## Mg-Hf-Rh compound Mg₃HfRh₈ (space group P3m1, no. 156)
PBEsol+DMFT results
electronic specific heat coefficient: 15.89 mJ/(mol K²)

## Sr2LaMn2O7 (space group I4/mmm)
r²SCAN+U results
E_above_hull: 0.0 meV/atom
Fermi-level density of states: 0.07 per eV per atom
unrenormalised electronic heat capacity coefficient: 1.9 mJ/(mol K²)
density: 5.92 g/cc